DFT results

r2SCAN predicts that Co2 Si4 Y3 (C2/m) has an E_hull of 76 meV per atom, an atomisation energy per atom of 5.24 eV atom⁻¹, an electronic density of states at the Fermi level N(EF) of 0.45 per eV per atom, an unenhanced Sommerfeld coefficient γ of 9.63 mJ/(mol K²) and a calculated density of 5.18 g/cm^3.
PBEsol+DMFT gives Co4 Mn1 Pd1 (P3m1) a coefficient of the T-linear term in the electronic heat capacity of 75.06 mJ/(mol K²).
r2SCAN gives Hf2 N2 Rh1 (I4/mmm) an E_hull of 0.0 meV per atom, an atomisation energy per atom of 7.19 eV atom⁻¹, an electronic density of states at the Fermi level N(EF) of 0.26 per eV per atom, an unenhanced Sommerfeld coefficient γ of 3.05 mJ/(mol K²), a calculated density of 13.21 g/cm^3 and a ΔHf (incl. SOC) of -1.633 eV atom⁻¹.
r2SCAN gives Pd5 Sc4 Sr1 (P4/mmm) an E_hull of 10 meV per atom, an atomisation energy per atom of 4.68 eV atom⁻¹, an electronic density of states at the Fermi level N(EF) of 0.54 per eV per atom, an unenhanced Sommerfeld coefficient γ of 12.6 mJ/(mol K²) and a calculated density of 6.91 g/cm^3.
r2SCAN gives Mo2Rh3Ir3 (Amm2) an E_hull of 0.0 meV per atom, an atomisation energy per atom of 6.44 eV atom⁻¹, an electronic density of states at the Fermi level N(EF) of 0.67 per eV per atom, an unenhanced Sommerfeld coefficient γ of 12.72 mJ/(mol K²), a calculated density of 15.76 g/cm^3 and a ΔHf (incl. SOC) of -0.323 eV atom⁻¹.
r2SCAN gives H9 K1 Re1 Sr1 (Pnma) an E_hull of 59 meV per atom, an atomisation energy per atom of 2.92 eV atom⁻¹, an electronic density of states at the Fermi level N(EF) of 0.12 per eV per atom, an unenhanced Sommerfeld coefficient γ of 3.5 mJ/(mol K²), a calculated density of 4.13 g/cm^3 and a ΔHf (incl. SOC) of -0.309 eV atom⁻¹.
PET-OMAD-S (machine-learned potential) predicts that TiRhAl2 (P4/mmm) has a lowest optical-branch frequency at the BZ center (negative for an imaginary mode) of 161.2 1/cm, a direction-averaged CLTE at 300 K of 9.244 ppm/K, a macroscopic Grüneisen parameter at 300 K of 1.481, a CP(T = 300 K) of 90.48 J/(mol K) and an absolute entropy at 298.15 K of 100.68 J/(mol K).
PBEsol+DMFT predicts that O1 Ti2 (P4_2/mnm) (at the lattice parameters of Zr2O) has a coefficient of the T-linear term in the electronic heat capacity of 9.477 mJ/(mol K²).